DFT results

## Nb2W5 in R-3m, no. 166, -0.5% biaxial strain in the (0001) plane
GGA-PBEsol results
mean atomic volume: 16.1 Å^3/atom

## As3Ca2InRh4 in P-4m2, no. 115
r²SCAN results
mean atomic volume: 18.4 Å^3/atom

## Na2O6OsPb in C2/m, no. 12
r²SCAN results
mean atomic volume: 13.6 Å^3/atom

## aluminum niobate in P2/c, no. 13, -2% biaxial strain in the (100) plane
r²SCAN results
mean atomic volume: 9.8 Å^3/atom

## Cu2TlAlS4 in I-4
OFR2 results
mean atomic volume: 20.0 Å^3/atom

## ErHo2Rb3Te6 in C2/m, no. 12
r2SCAN+rVV10 results
mean atomic volume: 36.2 Å^3/atom

## Ca4SSe3 in Cmmm
r²SCAN results
mean atomic volume: 25.4 Å^3/atom

## Ca2In2Zn15 in R-3m, no. 166
r²SCAN results
mean atomic volume: 16.8 Å^3/atom

## C12H14Cl2N2 in Pnnm
r2SCAN+rVV10 results
mean atomic volume: 9.8 Å^3/atom

## Cd2SeTe in R3m, no. 160
HISS results
mean atomic volume: 31.5 Å^3/atom

## InCdVBr6 in P312
GGA-PBEsol results
mean atomic volume: 30.4 Å^3/atom

## AsC2Nb4Zn in P-6m2, no. 187, +0.75% biaxial strain in the (0001) plane
GGA-PBEsol results
mean atomic volume: 14.2 Å^3/atom